{"formula": "Ba2 Sb2 Sr1", "sg": "P-3m1, no. 164", "xc": "r²SCAN+rVV10", "elastic constant (C11) [GPa]": 48.2, "elastic constant (C12) [GPa]": 27.0, "elastic constant (C13) [GPa]": 18.2, "elastic constant (C33) [GPa]": 45.1, "elastic constant (C44) [GPa]": 16.0, "elastic constant (C14) [GPa]": -5.1}
{"formula": "Ge3 Ni2 O8", "sg": "R-3m, no. 166", "case": "temperature: 300, mass of: Ni, mass: 24.3", "xc": "Boltzmann equation in r²SCAN+U, with Ni's mass set to 24.3", "remark": "without scattering by spins", "mean lattice thermal conductivity at 300 K by the Boltzmann equation in r2SCAN+U, with one element's mass changed [W/(m K)]": 16.10, "lattice thermal conductivity in its best direction at 300 K by the Boltzmann equation in r2SCAN+U, with one element's mass changed [W/(m K)]": 20.07, "lattice thermal conductivity in its worst direction at 300 K by the Boltzmann equation in r2SCAN+U, with one element's mass changed [W/(m K)]": 8.15, "ratio of the best direction's lattice thermal conductivity to the worst's at 300 K by the Boltzmann equation in r2SCAN+U, with one element's mass changed": 2.46, "mean lattice thermal conductivity with one isotope of each element at 300 K by the Boltzmann equation in r2SCAN+U, with one element's mass changed [W/(m K)]": 16.55, "lattice thermal conductivity along a at 300 K by the Boltzmann equation in r2SCAN+U, with one element's mass changed [W/(m K)]": 20.07}
{"formula": "Ba2 Co1 Ir1", "sg": "R3m, no. 160", "xc": "r²SCAN+rVV10", "states at Fermi level with spin-orbit coupling [per eV per atom]": 0.43}
{"formula": "Ag5 S6 Sr2 Y1", "sg": "C2/m, no. 12", "case": "point defect Zr_Y, optimal growth conditions for forming the defect", "xc": "r²SCAN with HSE06 band edges", "remark": "further charges may be stable", "formation energy with Fermi level at valence band top (charge +1) [eV]": -0.37, "formation energy with Fermi level at valence band top (charge 0) [eV]": 1.19, "formation energy with Fermi level at valence band top (charge -1) [eV]": 3.88}
{"formula": "tetragonal thallium indium selenide", "case": "conduction electrons", "xc": "r²SCAN+SOC", "remark": "The undoped crystal's own electrons and holes change the coefficient by 10 μV/K or more up to 10¹⁸ per cm³ at 900 K, and the second set's often at heavier doping and lower temperature too. Those values hang on the gap, and on giving electrons and holes the same relaxation time. r2SCAN usually makes a gap too narrow. HSE06 gives these bands a gap of 0.89 eV", "Seebeck coefficient at 600 K (doping 1e+18 per cm³) [μV/K]": -500, "Seebeck coefficient at 600 K (doping 1e+19 per cm³) [μV/K]": -306, "Seebeck coefficient at 600 K (doping 1e+20 per cm³) [μV/K]": -140}
{"formula": "Cl1 F2 Li6 N1", "sg": "C2/m, no. 12", "xc": "r²SCAN shifted to the HSE06 gap", "onset of direct absorption at 1 per μm [eV]": 3.12, "calculated onset above band gap [eV]": 0.07, "onset of direct absorption at 10 per μm [eV]": 4.00, "direct absorption at 589 nm [per μm]": 0.00, "efficiency of an ideal solar cell 0.5 μm thick by direct absorption [%]": 3.3}
{"formula": "Cl3 Ga1 Hg1", "sg": "P21, no. 4", "xc": "HSE", "calculated band gap [eV]": 3.71}
{"formula": "Mg contact to InP(100)", "xc": "r²SCAN with HSE06 band edges", "remark": "this method failed a lab check: a barrier's change between two contacts on one III–V crystal; this method failed a lab check: a barrier's change between two nitrides or other such compounds on Si or Ge", "electron barrier [eV]": -0.01, "hole barrier [eV]": 1.34}
{"formula": "a-Al-O-N (42.9 at.% O and 14.3 at.% N, balance Al)", "case": "point defect Si_Al, average over sites, Fermi level at the valence band maximum, relative to elemental Si and face-centred cubic Al", "xc": "r²SCAN", "remark": "the same calculation in HSE06 failed its lab check in oxides; a learned potential made the glass", "formation energy (charge +1) [eV]": -0.49, "formation energy (charge 0) [eV]": 3.23, "formation energy (charge -1) [eV]": 6.20}
{"formula": "CuCoGaF6", "sg": "P-31c", "xc": "r²SCAN+U", "Curie Weiss temperature [K]": -1.6}
{"formula": "Ga3 Pd1 U2(31-2) surface", "sg": "Cm, no. 8", "xc": "r²SCAN", "surface energy [J/m²]": 1.17}
{"formula": "In2 O3 Si1", "sg": "P-1, no. 2", "xc": "r²SCAN", "calculated band gap [eV]": 0.00}
{"formula": "Al1 In3 N5 Sc1", "sg": "R3m, no. 160", "case": "[1-100] axis strained uniaxially by +1%", "xc": "TM", "calculated band gap [eV]": 0.48}
{"formula": "Sc4SnC2Sb", "sg": "P-6m2", "case": "neutral Sc vacancy (site 1 of 2), 32-atom cell", "xc": "GGA-PBEsol", "density of states within about 0.4 eV of the Fermi level [states/eV per atom]": 0.369}
{"formula": "BeO(10-10) [P63mc]/BaTe3(100) [P-421m]", "xc": "r²SCAN+rVV10", "work of separation [J/m²]": 0.365, "shortest distance across [Å]": 2.55, "interface dipole [eV]": -0.00946}
{"formula": "Cs2Pa2Se5", "sg": "Cmce", "xc": "r²SCAN+rVV10", "magnetic moment [μB per atom]": 0.00}